When As1 Au1 Zn1 (#216) is calculated with AM05, the cell volume is 227.9 Å³ and the number of atoms in the cell is 12.
When Sn1 Te4 Th1 Tl2 (#74) is calculated with r2SCAN+rVV10, the volume of the unit cell (32 atoms) is 1138 Å³ and the volume per atom is 35.57 Å³.
We ran r2SCAN meta-GGA on Al5 As1 Ga2 P6 (#160) and found that its cell volume (hexagonal axes, 42 atoms) is 871.4 Å³.
We ran r2SCAN meta-GGA on Co1 Ga2 N3 (#115) and found that its unit cell volume (12 atoms) is 130.8 Å³.
We ran r2SCAN meta-GGA on PrCu4Al (Cmmm) and found that its volume of the conventional unit cell (Z = 2) is 190.4 Å³.
When Ga2 Hf1 O6 Sr1 (#155) is calculated with DFT (PBEsol), the unit cell volume (hexagonal axes, Z = 3) is 330.6 Å³.
We ran MACE-MPA-0 (machine-learned potential) on Al1 O8 Sc1 Ta2 (#10) and found that its cell volume (Z = 1) is 136.4 Å³.
When C3H5NTe2 (P-1) is calculated with HSE06+D3, the unit-cell volume is 346.4 Å³ and the number of atoms in the cell is 22.
We ran DFT (PBEsol) on ordered EuSe0.5S1.5 (#44) and found that its unit cell volume is 279.2 Å³, its number of atoms in the cell is 12 and its volume per atom is 23.27 Å³.
When ε-InSe (P-6m2) is calculated with PET-OMAD-S+D3(BJ) (machine-learned potential), the volume of the conventional unit cell (Z = 4) is 218.6 Å³.
We ran PET-OMAD-S+D3(BJ) (machine-learned potential) on ordered Zr0.75Hf0.25O2 (#123) and found that its unit-cell volume is 127.1 Å³, its number of atoms in the cell is 12 and its volume per atom is 10.59 Å³.
When Ag1 Cs1 Cu1 F5 (#15) is calculated with r2SCAN meta-GGA, the unit cell volume is 525.8 Å³ and the number of formula units Z is 4.
We ran HSE06 hybrid DFT on BeLi2Cl4 (I-42m) and found that its unit cell volume is 308.5 Å³, its number of formula units Z is 2 and its volume per atom is 22.04 Å³.
We ran r2SCAN+rVV10 on MgAgAs-type hafnium nickel tin and found that its volume of the unit cell is 222.1 Å³ and its number of formula units Z is 4.
We ran r2SCAN+rVV10 on C14H14BrNO3 (#2) and found that its conventional cell volume (66 atoms) is 636.2 Å³ and its volume per atom is 9.640 Å³.
When Ca7 O2 Sb3 (#139) is calculated with MACE-MPA-0 (machine-learned potential), the unit cell volume is 605.4 Å³ and the number of atoms in the cell is 24.
We ran vdW-DF-cx on Cl1 Te1 Y1 (#11) and found that its unit-cell volume (Z = 4) is 399.1 Å³ and its volume per atom is 33.26 Å³.
We ran DFT-LDA on Ag5 Ti1 (#123) and found that its unit-cell volume (6 atoms) is 95.81 Å³.
We ran r2SCAN+U on F6 Mn1 Sc1 (#83) and found that its unit cell volume (Z = 1) is 117.7 Å³ and its volume per atom is 14.71 Å³.
When Al1 N1 O1 Zn1 (#26) is calculated with r2SCAN meta-GGA, the unit cell volume is 88.16 Å³ and the number of atoms in the cell is 8.
We ran r2SCAN+rVV10 on Br1 Cl2 I1 Pd2 (#7) and found that its volume of the unit cell is 302.5 Å³ and its number of formula units Z is 2.
When antifluorite lithium selenide (#225) is calculated with DFT (PBE), the unit cell volume is 216.9 Å³ and the number of atoms in the cell is 12.
When Ca2 O18 Ru7 (#2) is calculated with r2SCAN meta-GGA, the conventional cell volume is 310.8 Å³, the number of formula units Z is 1 and the volume per atom is 11.51 Å³.
We ran r2SCAN+U on Ca5 O24 V6 Zn4 (#98) and found that its conventional cell volume is 1914 Å³ and its number of atoms in the cell is 156.
We ran PET-OMat-S (machine-learned potential) on Nb1 Ti1 (#221) and found that its volume of the unit cell is 35.05 Å³, its number of formula units Z is 1 and its volume per atom is 17.52 Å³.
We ran r2SCAN meta-GGA on Al14 B1 Co16 Si1 (#38) and found that its unit-cell volume (Z = 2) is 707.8 Å³.
When cobalt phosphoselenide (CoPSe) (#198) is calculated with PET-OMat-S+D3(BJ) (machine-learned potential), the unit cell volume is 168.8 Å³ and the number of atoms in the cell is 12.
We ran r2SCAN+rVV10 on Co1 Pt4 Se12 Sn1 (#12) and found that its unit cell volume (Z = 2) is 771.1 Å³.
When silver(I) arsenate (Ag3AsO4) (#218) is calculated with DFT (PBEsol), the volume of the conventional unit cell is 226.1 Å³ and the number of atoms in the cell is 16.
When Ba2InSbSe5 (Cmc21) is calculated with r2SCAN+D3, the unit cell volume is 1078 Å³ and the number of atoms in the cell is 36.
When stannite-type CZTS is calculated with CHGNet 0.3.0 (machine-learned potential), the unit cell volume is 326.1 Å³ and the number of atoms in the cell is 16.
When Ag2InBS4 (I-4) is calculated with r2SCAN meta-GGA, the unit cell volume (Z = 2) is 323.6 Å³ and the volume per atom is 20.22 Å³.